Ag₂PtF₆ (R-3) / SG4 / calculated band gap: 2.2 eV
OsSbTe (P2₁/c) / QSGW / calculated band gap: 1.2 eV
ordered Sc₃Si₀.₅Ge₀.₅C (Fm-3m), +1.6% biaxial strain in the (001) plane, other dimensions held / DFT-HSE06 / calculated band gap: 0.0 eV
Ga₃NAs₂ (P3m1), on the lattice of Ga3NP2 / DFT-PBEsol / calculated band gap: 0.0 eV
MgHg5Se2Te4 (Cm), at 2 GPa / HISS / calculated band gap: 0.7 eV
Ba₄SrH₄(CN₂)₃ (P4/mbm) / HSEsol / calculated band gap: 3.1 eV
Ba₂AgIn₃Ga₄ (P-4m2) / DFT-r2SCAN / calculated band gap: 0.0 eV
NiBi₂O₆ (P4₂/mnm), spins ferromagnetic / WC / calculated band gap: 0.0 eV
InAlN2 (P3m1), +1.5% uniaxial strain along [0001] / DFT-HSE06 / calculated band gap: 1.6 eV; vs expt.: Al0.5In0.5N (alloy, wurtzite, P63mc): optical gap = 2.56 eV (film, sputtered on sapphire, degenerate n-type 10^20-10^21 cm-3, Burstein-Moss shifted)
Ca4LaO(BO3)3 (Cm) / PBE0 / calculated band gap: 6.8 eV
Tl₂ScInBr₆ (R-3) / DFT-HSE06 / calculated band gap: 2.9 eV
RbInS2 (C2/c) / MS2 / calculated band gap: 2.6 eV